According to DFT (r2SCAN), orthorhombic V3GaC (No. 63) has a Cv (T = 50 K) of 13.0 J/(mol K), a Cv (T = 100 K) of 46.0 J/(mol K), a Cv (T = 200 K) of 84.0 J/(mol K), a Cv (T = 298 K) of 100.5 J/(mol K), a Cv (T = 600 K) of 117.5 J/(mol K) and a Cv (T = 1000 K) of 122.0 J/(mol K).

At the DFT (r2SCAN) level, SrCaMgSi2O7 (P21) shows a Cv (T = 50 K) of 35 J/(mol K), a Cv (T = 100 K) of 90 J/(mol K), a Cv (T = 200 K) of 163 J/(mol K), a Cv (T = 298 K) of 208 J/(mol K), a Cv (T = 600 K) of 265 J/(mol K) and a Cv (T = 1000 K) of 286 J/(mol K).

At the DFT (r2SCAN) level, scheelite-type AgTcO4 (No. 88) shows a Cv (T = 50 K) of 38.4 J/(mol K), a Cv (T = 100 K) of 67.8 J/(mol K), a Cv (T = 200 K) of 99.0 J/(mol K), a Cv (T = 298 K) of 115.2 J/(mol K), a Cv (T = 600 K) of 136.8 J/(mol K) and a Cv (T = 1000 K) of 144.6 J/(mol K).

According to r2SCAN+rVV10, 2H-WS2 (P63/mmc) has a Cv (T = 50 K) of 9.6 J/(mol K), a Cv (T = 100 K) of 26.4 J/(mol K), a Cv (T = 200 K) of 52.2 J/(mol K), a Cv (T = 298 K) of 63.0 J/(mol K), a Cv (T = 600 K) of 71.7 J/(mol K) and a Cv (T = 1000 K) of 73.5 J/(mol K). Experiment gives it a heat capacity of 63.5 J/(mol K) (298 K).

At the r2SCAN+rVV10 level, monoclinic AlSe (No. 12) shows a Cv (T = 50 K) of 13.0 J/(mol K), a Cv (T = 100 K) of 26.2 J/(mol K), a Cv (T = 200 K) of 39.8 J/(mol K), a Cv (T = 298 K) of 44.6 J/(mol K), a Cv (T = 600 K) of 48.4 J/(mol K) and a Cv (T = 1000 K) of 49.4 J/(mol K).

At the r2SCAN+U level, ZnIn2VO6 (P1) shows a Cv (T = 50 K) of 30 J/(mol K), a Cv (T = 100 K) of 80 J/(mol K), a Cv (T = 200 K) of 155 J/(mol K), a Cv (T = 298 K) of 194 J/(mol K), a Cv (T = 600 K) of 233 J/(mol K) and a Cv (T = 1000 K) of 243 J/(mol K).

According to DFT (r2SCAN), ZnMnAlS4 (Imma) has a Cv (T = 50 K) of 28.0 J/(mol K), a Cv (T = 100 K) of 81.2 J/(mol K), a Cv (T = 200 K) of 137.2 J/(mol K), a Cv (T = 298 K) of 155.4 J/(mol K), a Cv (T = 600 K) of 169.4 J/(mol K) and a Cv (T = 1000 K) of 172.9 J/(mol K).

According to r2SCAN+rVV10, PuBr3-type DyCl3 has a Cv (T = 50 K) of 26.8 J/(mol K), a Cv (T = 100 K) of 61.2 J/(mol K), a Cv (T = 200 K) of 86.8 J/(mol K), a Cv (T = 298 K) of 93.6 J/(mol K), a Cv (T = 600 K) of 98.0 J/(mol K) and a Cv (T = 1000 K) of 99.2 J/(mol K). When DyCl3 (C2/m) is measured, the heat capacity is 100 J/(mol K) (298 K).